Computed values

When orthorhombic Na2Mo5O16 (Fmm2) is calculated with r²SCAN, the net moment is 0.00 μB/formula unit.
We ran vdW-DF-cx on trigonal WVSTe3 (P3m1) (remark: another spin order may be lower) and found that its net moment is 0.80 μB/formula unit.
When trigonal NaGeIO6 (P312) is calculated with r²SCAN, the net moment is 0.00 μB/formula unit.
We ran PBEsol+SOC on orthorhombic BeHgMnSe3 (Imm2) (remark: not the ground state) and found that its net moment is 5.00 μB/formula unit.
We ran PBEsol on orthorhombic ZrTi3Pb2O4 (Amm2) (remark: another spin order may be lower) and found that its net moment is 1.41 μB/formula unit.
When Fr2SbH (Pnma) is calculated with r2SCAN+rVV10, the net moment is 0.00 μB/formula unit.
We ran r2SCAN+rVV10 on monoclinic In2MnZr2S6 (C2/m) (remark: not the ground state) and found that its net moment is 5.00 μB/formula unit.
When triclinic LiNd(SO4)2 (P-1) is calculated with r²SCAN (remark: 4f moments left out), the net moment is 0.00 μB/formula unit.
When rhombohedral Cu2Cr3SnS8 (R-3m) is calculated with r²SCAN, the net moment is 0.00 μB/formula unit.
When NaBeF3 (Pbcm) is calculated with r2SCAN+rVV10, the net moment is 0.00 μB/formula unit.
When cubic LiPdGa2 (Fm-3m) is calculated with r²SCAN, the net moment is 0.00 μB/formula unit.
We ran r²SCAN on monoclinic Ir4Al13 (C2/m) and found that its net moment is 0.00 μB/formula unit.
When monoclinic CoPtCu3 (Cm) is calculated with PBEsol (remark: another spin order may be lower), the net moment is 1.58 μB/formula unit.
We ran r2SCAN+rVV10 on tetragonal NH4In4Br5 (P-4) and found that its net moment is 0.00 μB/formula unit.
When Sr4IrRuO8 (Cmmm) is calculated with PBEsol (remark: another spin order may be lower), the net moment is 1.70 μB/formula unit.
When monoclinic In2Ti2O7 (C2/m) is calculated with HSE06, the net moment is 0.00 μB/formula unit.
We ran EV93 on tetragonal MnFeSi4 (P4/mmm) and found that its net moment is 0.55 μB/formula unit.
When orthorhombic EuAu6Si3 (Cmmm) is calculated with r²SCAN, the net moment is 0.00 μB/formula unit.
When ZnCl2 (R-3m) is calculated with r2SCAN+rVV10, the net moment is 0.00 μB/formula unit.
When monoclinic Fe2Pt2PdMn2Ni (C2/m) is calculated with SOGGA (remark: another spin order may be lower), the net moment is 13.41 μB/formula unit.
When cubic CsRbF2 (Fm-3m) is calculated with r2SCAN+rVV10, the net moment is 0.00 μB/formula unit.
When tetragonal Be2SnGeP4 (I-4) is calculated with r²SCAN, the net moment is 0.00 μB/formula unit.
We ran HSE06 on tetragonal LiZnInP2 (P-4m2) and found that its net moment is 0.00 μB/formula unit.
When rhombohedral Sr3VRhO6 (R-3c) is calculated with PBE+U, the net moment is 0.00 μB/formula unit.